Calculated properties

compound	symmetry	system	theory	100 × F_cubic/F_harmonic at classical thermal displacements	4ph percentage of the scattering rate of heat-carrying modes	percentage of lattice thermal conductivity from wave-like tunnelling
ordered Ba0.5Sr0.5S	P4/nmm	at T = 300 K	r²SCAN+rVV10	18	7	2
Sb2Se3	P21/c	at T = 300 K	r²SCAN+rVV10	19	9	8
Y2NiCoO6	P21/c	at T = 300 K	r²SCAN+U	15	4	7
MgCO3	P321	at T = 600 K	r2SCAN meta-GGA	17	18	17
M-fergusonite PrNbO4	-	at T = 300 K	r2SCAN meta-GGA	14	19	11
alpha-Cu3V2O8	P-1	at 300 K	r2SCAN meta-GGA	17	20	9
Sr2ZnO3	C2/c	at T = 300 K	r2SCAN meta-GGA	20	12	25
LiRhS2	P-3m1	at T = 300 K	r2SCAN meta-GGA	17	13	2
NaBaBi	P-62m	at 600 K	r²SCAN+rVV10	29	19	9
SrMoO4	Cmcm	at T = 300 K	r2SCAN meta-GGA	14	14	8
Co2AlSi2	P-3m1	at T = 600 K	r2SCAN meta-GGA	21	8	4
Pt2S3	R-3m	at T = 300 K	r²SCAN+rVV10	15	6	1
Fe(SeO4)F	C2/c	at T = 600 K	r²SCAN+U	23	30	31
Sr2Ti4O9F2	C2/m	at T = 300 K	r2SCAN meta-GGA	14	11	31
Ca3AlP3	Cmce	at T = 600 K	r2SCAN meta-GGA	26	12	28
HfV2F8	C2/m	at 300 K	r²SCAN+U	20	13	8